First-principles data

ordered GaP0.5As0.5 in P3m1 by WC => unit cell volume (4 atoms) 87.04 Å³, volume per atom 21.76 Å³
Li2Se3Sn in C2/m by r2SCAN => volume of the unit cell (Z = 4) 512.2 Å³, volume per atom 21.34 Å³
monoclinic Ba2BiO6Ta by SevenNet-0 (machine-learned potential) => cell volume V 324.8 Å³, number of formula units Z 2, volume per atom 16.24 Å³
Cd2Cu2HgS5 in R3m by HISS => volume of the unit cell (hexagonal axes, 30 atoms) 653.4 Å³